Computed values

At the r2SCAN+rVV10 level, Rb$_{2}$HgBr$_{3}$Cl [Immm] shows a conduction-band effective mass of 0.55 mₑ.
At the r2SCAN level, Hg5O4Br2 [Ibam] shows a conduction-band effective mass of 0.24 mₑ.
At the r2SCAN level, PdP$_{2}$O$_{6}$ [C2/c] shows a conduction-band effective mass of 4.40 mₑ.
At the r2SCAN level, LiBaCoH$_{6}$ [P312] shows a conduction-band effective mass of 1.90 mₑ.
According to PBEsol, In$_{4}$Al$_{3}$P$_{6}$Bi [Cm] has a conduction-band effective mass of 0.08 mₑ.
At the r2SCAN level, Ce3NbO4S3 [Pbam] shows a conduction-band effective mass of 2.20 mₑ.
At the HSE06 level, magnesium molybdate [Cmcm] shows a conduction-band effective mass of 2.96 mₑ.
According to r2SCAN+D3(BJ), MgCd$_{3}$Hg$_{2}$Se$_{2}$Te$_{4}$ [P1] has a conduction-band effective mass of 0.08 mₑ.
According to r2SCAN+rVV10, C$_{11}$H$_{16}$N$_{2}$O$_{2}$S [P$\bar{1}$] has a conduction-band effective mass of 4.60 mₑ.
According to r2SCAN+rVV10, K$_{2}$U$_{3}$SnS$_{8}$ [R3m] has a conduction-band effective mass of 3.30 mₑ.
According to r2SCAN+rVV10, ZnIn2Se4 [I-4] has a conduction-band effective mass of 0.15 mₑ.
According to r2SCAN+rVV10, B$_{3}$N$_{3}$Cl$_{6}$ [R3] has a conduction-band effective mass of 0.93 mₑ.
At the HSE06 with spin-orbit coupling where it matters, over all directions level, ordered CuIn$_{0.4}$Ga$_{0.5}$Al$_{0.1}$S$_{2}$ [I$\bar{4}$] (carriers: electrons) shows a conduction-band effective mass of 0.20 mₑ.
According to r2SCAN, CaB$_{4}$Se$_{7}$ [Pmn2$_{1}$] has a conduction-band effective mass of 0.65 mₑ.
At the r2SCAN+rVV10 level, C$_{10}$H$_{18}$ [P2$_{1}$/c] shows a conduction-band effective mass of 2.30 mₑ.
According to r2SCAN+rVV10, C$_{13}$H$_{15}$IO$_{4}$ [P1] has a conduction-band effective mass of 1.90 mₑ.
At the LDA level, C$_{3}$H$_{12}$AlN [R3m] (at 3 GPa) shows a conduction-band effective mass of 1.79 mₑ.
According to r2SCAN, NaSrPbNbO$_{6}$ [F$\bar{4}$3m] has a conduction-band effective mass of 0.29 mₑ.
According to r2SCAN+rVV10, CsTlOsO$_{4}$ [I$\bar{4}$] has a conduction-band effective mass of 4.30 mₑ.
According to rVV10, a sheet of CrSeI [P21/m] (1 layer) has a conduction-band effective mass of 0.56 mₑ.
According to rVV10, VSi$_{2}$I$_{6}$ [C2/m] has a conduction-band effective mass of 0.40 mₑ.
According to r2SCAN, ZnBeSe$_{2}$ [P$\bar{4}$m2] has a conduction-band effective mass of 0.26 mₑ.
According to GAM, ordered Mg$_{0.125}$Cd$_{0.5}$Zn$_{0.375}$S [P3m1] (+1.6% uniaxial strain along [0001]) has a conduction-band effective mass of 0.21 mₑ.
According to r2SCAN+D3(BJ), Mg4ZnS5 [I4/m] has a conduction-band effective mass of 0.43 mₑ.